Simulation summary

| crystal | symmetry | theory | result |
|---|---|---|---|
| Mn3SrGe2 | P6_3/mmc | r2SCAN meta-GGA | cell volume 240.1 Å³; number of formula units Z 2 |
| Pd9CoTi2 | P4/mmm | r2SCAN meta-GGA | cell volume 175.6 Å³; number of formula units Z 1; volume per atom 14.63 Å³ |
| ZnHg3CdSe5 | R3m | PET-OMat-S (machine-learned potential) | cell volume (hexagonal axes) 875.1 Å³; number of formula units Z 3 |
| GaAlN2 | P-6m2 | DFT (PBE) | cell volume (4 atoms) 43.23 Å³ |
| rock-salt VO | Fm-3m | DFT (PBEsol) | cell volume (8 atoms) 70.31 Å³ |
| Al2Ra3N4 | Pnna | DFT (PBEsol) | cell volume 663.8 Å³; number of formula units Z 4 |
| CrLiTe2 | P-3m1 | r2SCAN meta-GGA | cell volume 94.24 Å³; number of formula units Z 1 |
| V2Cs5Se6 | P1 | r2SCAN meta-GGA | cell volume (13 atoms) 550.8 Å³ |
| PtSn2SSe5 | Cm | r²SCAN+D3(BJ) | cell volume (Z = 2) 442.6 Å³ |
| HgMg4S5 | R-3m | DFT (PBEsol) | cell volume (hexagonal axes, 30 atoms) 542.3 Å³ |
| CoBaS2 | I-42d | r2SCAN meta-GGA | cell volume (16 atoms) 380.3 Å³ |
| AlGa3O6 | Cm | GFN1-xTB (tight binding) | cell volume (20 atoms) 221.1 Å³ |
| MgLa3O | Pmmm | r²SCAN+rVV10 | cell volume (Z = 1) 135.3 Å³; volume per atom 27.07 Å³ |
| Mg5PrSb4 | P-3m1 | r²SCAN+rVV10 | cell volume 271.3 Å³; number of atoms in the cell 10; volume per atom 27.13 Å³ |
| La3CoC4 | C2/m | r²SCAN+rVV10 | cell volume (Z = 2) 269.1 Å³; volume per atom 16.82 Å³ |
| scheelite ZrGeO4 | - | PET-OMat-S (machine-learned potential) | cell volume (Z = 4) 258.1 Å³; volume per atom 10.75 Å³ |
| TlAlF4 | C2/c | DFT (PBEsol) | cell volume (Z = 4) 327.4 Å³ |
| AgNO3 phase II | - | r2SCAN meta-GGA | cell volume (Z = 8) 508.8 Å³ |
| CuI2 | P4_2/nmc | DFT-LDA | cell volume (6 atoms) 183.5 Å³ |
| Sc3ZrY4P4 | C2/m | DFT (PBEsol) | cell volume 481.8 Å³; number of atoms in the cell 24; volume per atom 20.07 Å³ |
| In2Al3Sb5 | Imm2 | DFT (PBEsol) | cell volume 626.3 Å³; number of formula units Z 2 |
| CoGe4 | P3_121 | HSE06 hybrid DFT | cell volume (15 atoms) 239.5 Å³; volume per atom 15.97 Å³ |
| Sc5Ge2 | R-3m | r2SCAN meta-GGA | cell volume (hexagonal axes) 435.5 Å³; number of formula units Z 3 |
| Cs2CdSe2O6 | R-3m | HSE06 hybrid DFT | cell volume (hexagonal axes) 630.3 Å³; number of formula units Z 3 |
| BiCrO4 | C2/c | r²SCAN+rVV10 | cell volume 299.1 Å³; number of formula units Z 4; volume per atom 12.46 Å³ |
| WNb | Fd-3m | r2SCAN meta-GGA | cell volume (Z = 8) 267.8 Å³ |
| WMoTi2Si8 | C222 | DFT (PBEsol) | cell volume 324.5 Å³; number of formula units Z 2 |
| La2Si2O7 | C2/m | vdW-DF3-opt2 | cell volume (22 atoms) 324.3 Å³; volume per atom 14.74 Å³ |
| Sr4B2O6BrCl | P3m1 | DFT (PBEsol) | cell volume 242.4 Å³; number of formula units Z 1; volume per atom 17.31 Å³ |
| C4H6O2N2 | P2_1/c | r²SCAN+rVV10 | cell volume 220.6 Å³; number of atoms in the cell 28; volume per atom 7.880 Å³ |
| HfSc2N | Immm | HSE06 hybrid DFT | cell volume (Z = 2) 145.3 Å³ |
| Ti3HfO8 | C2/m | PET-OMat-S (machine-learned potential) | cell volume 268.4 Å³; number of formula units Z 2 |